CaV3O8 [P21/m], (10-1) surface, on: cation | r2SCAN+U | adsorption energy for H2O bound to a cationic metal or metalloid centre -0.81 eV | adsorption energy for NH3 bound to a cationic metal or metalloid centre -0.95 eV | H2O adsorption energy minus NH3 adsorption energy on a metal/metalloid cation 0.14 eV